Calculated properties

We ran DFT-r2SCAN on monoclinic Ag2 F6 La1 in C2/m and found that its total spin moment is 1.00 μB/formula unit.
We ran DFT-HSE06 on cubic Co2 Ta1 in Fd-3m and found that its net magnetic moment is 2.15 μB/formula unit.
When hexagonal O1 Pt3 Zr5 in P6_3/mcm is calculated with DFT-r2SCAN, the net magnetic moment is 0.00 μB per formula unit.
We ran DFT-r2SCAN on tetragonal Lu2 O6 W1 in P4_2/mnm and found that its magnetic moment is 0.00 μB/formula unit.
When orthorhombic Au2 Ge1 Se4 Sr1 in I222 is calculated with r²SCAN+rVV10, the net moment is 0.00 μB/formula unit.
When trigonal P1 Tl1 in P3_121 is calculated with DFT-r2SCAN, the M_tot per f.u. is 0.00 μ_B.
We ran DFT-HSE06 on cubic O4 Tl2 Zn1 in Fd-3m and found that its total spin moment is 0.00 μB per formula unit.
When trigonal F7 Ga1 Hg3 O1 in P3m1 is calculated with r²SCAN+D4, the net moment per formula unit is 0.00 μB.
We ran r²SCAN+U on Cs2Co2O5 in P21 and found that its magnetic moment is 0.00 μB/formula unit.
We ran DFT-HSE06 on cubic double perovskite Sr2CrNbO6 (remark: not the ground state) and found that its magnetic moment is 3.0 μB/formula unit.
We ran r²SCAN+rVV10 on monoclinic Ge2 Mn1 Ni4 Si4 in C2 (remark: another spin order may be lower) and found that its net magnetic moment is 4.23 μB per formula unit.
We ran DFT-r2SCAN on rhombohedral Al1 P1 in R-3 and found that its net magnetic moment is 0.00 μB/formula unit.
When rhombohedral Co4 Ga3 Mg1 in R-3m is calculated with DFT-r2SCAN, the total spin moment is 0.00 μB per formula unit.
We ran HSE06+D3 on monoclinic C5H5N3S3 in C2/c and found that its net magnetic moment is 0.00 μB per formula unit.
When tetragonal F1 Gd1 Se1 in P4/nmm is calculated with B3LYP (remark: other calculations of this phase find no net moment), the M_tot per f.u. is 7.00 μ_B.
When GaSeCl in Pnnm is calculated with HSE06+D3, the magnetic moment per formula unit is 0.00 μB.